Ag2CuIn in P4/mmm / DFT (LDA) / formation energy: 0.00 eV per atom
gallium vanadium oxide (Ga3VO6) in Pna21, no. 33 / r2SCAN+U / formation energy: -2.25 eV per atom
strontium lanthanum telluride (SrLa4Te5) in I4/mmm, no. 139 / r2SCAN+rVV10 / formation energy: -1.87 eV per atom
hafnium vanadium fluoride (HfVF6) in Fm-3m, no. 225 / WC / formation energy: -3.51 eV per atom
NpS2Br2 in C2/m, no. 12 / r2SCAN+rVV10 / formation energy: -1.39 eV per atom
barium yttrium bismuth oxide (Ba2YBiO6) in R-3, no. 148 / DFT (PBEsol) / formation energy: -2.52 eV per atom
Ba2CeMnO5 in Pnma / hybrid DFT (HSE06) / formation energy: -2.79 eV per atom
IrAu5Zn6 in C2/m / DFT (r2SCAN) / formation energy: -0.21 eV per atom
iron aluminum silicide (Fe14AlSi) in P4/mmm, no. 123 / DFT (r2SCAN) / formation energy: -0.11 eV per atom
Ti6CN5 in C2/m, no. 12 / DFT (r2SCAN) / formation energy: -1.81 eV per atom
Rb2FeSe2O6 in R-3m / DFT (PBEsol) / formation energy: -1.23 eV per atom
TaW2GeSi5 in I4mm, no. 107 / DFT (r2SCAN) / formation energy: -0.27 eV per atom